Computed values

tetragonal Sc3Pt2Ga [P4/mmm] | r²SCAN | D(E) averaged from about 0.2 eV below to about 0.2 eV above EF 0.480 states/eV per atom | unscreened plasma energy averaged over polarisation directions 4.840 eV | ωp (basal plane) 5.389 eV | bare c-axis plasma frequency ωp,c 3.490 eV | directionally averaged resistivity–mean free path product 13.39 10⁻¹⁶ Ω m² | (ρλ)_ab 10.91 10⁻¹⁶ Ω m²